Simulation summary

formula; space group; method; remark; result
(HNO3)2(Cl2); P-1; r²SCAN+D4; -; net magnetic moment per formula unit 0.00 μB
CBTS; Ama2; r²SCAN; -; net magnetic moment 0.00 μB per formula unit
CuGdEuO4; I4mm; r²SCAN; -; total spin moment 0.00 μB/formula unit
chalcopyrite silver thiogallate; -; HSE06+D3; -; magnetic moment 0.00 μB/formula unit
Co3Cu5; Fmmm; rMS-RPBEl; another spin order may be lower; net magnetic moment 5.32 μB per formula unit
SrCaRu2Pb4O12; P-1; AM05; another spin order may be lower; total spin moment per formula unit 2.86 μB
Th3Pd2; R-3; r²SCAN; -; total spin moment 0.00 μB per formula unit
AlHF2; C2/c; r²SCAN+rVV10; -; total magnetic moment per formula unit 0.00 μB
Co3Si; Fm-3m; revTPSS; -; magnetic moment per formula unit 3.62 μB
BaTi2O5; Pnma; r²SCAN+U; -; net magnetic moment 0.00 μB/formula unit
GaNi2; C2/m; r²SCAN; -; magnetic moment 0.00 μB/formula unit
gadolinium pyrosilicate; Pnma; r²SCAN; the magnetic order is undecided; net magnetic moment 0.00 μB per formula unit
BaMg2Ge2; I4/mmm; r²SCAN; -; magnetic moment per formula unit 0.00 μB
Fe6PtPd; P-6m2; PBEsol+SOC; another spin order may be lower; net magnetic moment 17.11 μB per formula unit
RuMn3Y2Si4; C222; PBEsol; "doubtful: it relaxed to a cell whose proportions differ from the given one's by over 8%; another spin order may be lower"; net moment per formula unit 5.73 μB
FeMn2AgSe4; I-42m; r²SCAN; -; total spin moment 0.00 μB per formula unit